PET-OMAD-S (machine-learned potential) predicts that BaPb3SbSe2Br (Immm) has a conventional cell volume (16 atoms) of 519.7 Å³.

r2SCAN+rVV10 predicts that vacancy-ordered double perovskite cesium tin(IV) bromide (Fm-3m) has a conventional cell volume of 1257 Å³ and a number of atoms in the cell of 36.

r2SCAN+rVV10 gives Ba2NRhSb (P4/mmm) a conventional cell volume (Z = 1) of 135.3 Å³ and a volume per atom of 27.07 Å³.

MACE-MPA-0 (machine-learned potential) predicts that LiRhF6 (R-3) has a conventional cell volume (hexagonal axes) of 327.3 Å³ and a number of atoms in the cell of 24.

r2SCAN+rVV10 predicts that AlCsSTe (Cc) has a conventional cell volume of 569.8 Å³ and a number of formula units Z of 4.

r2SCAN+rVV10 gives α-NaFeO2-type HfN2Sr a conventional cell volume (hexagonal axes, 12 atoms) of 169.8 Å³.

vdW-DF3-opt2 gives the rubidium gold tin oxide Rb3AuSn2O3 (P-3m1) a conventional cell volume (Z = 1) of 234.0 Å³ and a volume per atom of 26.00 Å³.

DFT (r2SCAN) gives Ca2Y3LuO8 (Cm) a conventional cell volume of 390.6 Å³ and a number of formula units Z of 2.

Stillinger-Weber (force field) gives Hg2S2SeTeZn2 (Cm) a conventional cell volume of 400.5 Å³ and a number of atoms in the cell of 16.

r2SCAN+rVV10 gives PbZnSe2 (Cm) a conventional cell volume of 222.0 Å³, a number of atoms in the cell of 8 and a volume per atom of 27.75 Å³.

r2SCAN+rVV10 predicts that Cl2NbS2 (C2/m) has a conventional cell volume of 433.0 Å³ and a number of formula units Z of 4.

PET-OMat-S (machine-learned potential) gives matlockite (ClFPb) a conventional cell volume of 126.7 Å³ and a number of formula units Z of 2.